DFT results

Formula; Space group; Theory; Result
AlGa3TiO8; Cm; HSE06; "cell volume V (26 atoms) 281.9 Å³; volume per atom 10.84 Å³"
Ga3AlAs4; P3m1; PBE; "volume of the unit cell 189.5 Å³; number of formula units Z 1; volume per atom 23.68 Å³"
Ta5Ga6; Cmmm; r²SCAN; "conventional cell volume 355.4 Å³; number of formula units Z 2"
BeHgZn3S3Te2; Cm; MACE-MPA-0+D3(BJ) (machine-learned potential); "conventional cell volume 447.4 Å³; number of atoms in the cell 20; volume per atom 22.37 Å³"